compound; space group; system; theory; remark; result
Na3ScRh2O6; C2/m, no. 12; -; r²SCAN; -; "energy above the ground-state hull 7 meV per atom; cohesive energy 4.86 eV atom⁻¹; crystal density 5.25 g/cm^3"
Mg3MnS4; P-43m; -; r²SCAN; -; "crystal density 2.36 g/cm^3; ΔE vs. competing phases 34 meV per atom; cohesive energy 4.03 eV atom⁻¹"
FrBi2Cl7; Cmmm, no. 65; -; r²SCAN + spin-orbit coupling; -; "spin splitting ΔEVB 0.00 meV; valence-band spin-splitting coefficient α 0.00 eV Å; CB spin splitting 0.00 meV; conduction-band spin-splitting constant α 0.00 eV Å"
NaFeF4; P21/c; -; r²SCAN+U; elastically unstable; stiffness coefficient c46 -2.7 GPa
Pb2FeTaO6; R3, no. 146; -; r²SCAN+U; -; crystal density 9.55 g/cm^3
Ac2SnI2; R-3m, no. 166; -; HSE; -; computed band gap 0.71 eV
YbNiAl2; Cmcm, no. 63; -; r²SCAN; -; "color coordinate L* 77; color coordinate a* 2; b* coordinate in CIELAB colour space -1; metric chroma C*ab 3"
Mg0.75Cr0.25O; Fm-3m; random alloy; r²SCAN; The cell didn't keep the structure that is given, since it was strained by 5%, so its values are those of a distorted form; "ΔE_mix 22.9 meV per atom; ΔH_mix/[x(1 − x)] 0.244 eV per shared site; net spin moment ms 0.00 Bohr magnetons per atom; crystal density 4.05 g/cm^3; relative volume of mixing ΔV_mix/V_Vegard 2.1 %"
BaSb2B4O12; C2/c, no. 15; (10-1) surface plane, a half layer of O termination above a half layer of O, B, a half layer of O, O, O, a half layer of O and B, from the bulk band edges; HSE; -; surface electron affinity 3.54 eV
MgZnSSe; R3m; at 1.5 GPa; HSE; -; computed smallest valence-to-conduction band gap at the same k-point 2.822 eV
I41/amd MoB(001) on P63/mmc Ti3SiC2(10-12); -; -; r²SCAN+rVV10; -; "ideal work of separation 4.05 J m⁻²; shortest interatomic distance across the interface 1.74 Å; work function difference (MoB minus Ti3SiC2) 0.0200 eV"
BePb5S4Te2; P3m1, no. 156; -; PET-MAD-S 1.6 (machine-learned potential); -; heat of formation -0.45 eV atom⁻¹
Ca2Ir2Si; C2/c, no. 15; -; r²SCAN; -; interband ε2 averaged over 800–2500 nm 24
Mo4FeB3; I4/mcm; -; r²SCAN; -; "shear modulus 162 GPa; Young modulus 411 GPa; Poisson's ratio 0.27; crystal density 8.80 g/cm^3; modulus of hydrostatic compression 297 GPa; universal anisotropy index A^U 0.29"
BaCa2S3; P-3m1, no. 164; holes; r²SCAN + spin-orbit coupling; -; (PF/τ)_max (900 K) 41 ×10¹⁰ W/(m K² s)
Ba2PtNiS6; Fm-3m, no. 225; -; GGA-PBEsol; -; electronic DOS in a window of about ±0.2 eV centered on the Fermi energy 1.049 states/eV per atom